Simulation summary

AgNaZnSiTe4 (I-4), keeping the AgCuZnSiTe4 lattice by DFT (PBEsol) => theoretical direct band gap 0.520 eV
LaCdPS (R-3m), keeping the LaZnPS lattice by B3PW91 => theoretical direct band gap 2.363 eV
BeZn4Se5 (I-4) by HSE06 hybrid DFT => theoretical direct band gap 2.887 eV
MgInBr2Cl (P4/mmm), +3% uniaxial strain parallel to [110] by DFT-LDA => theoretical direct band gap 2.393 eV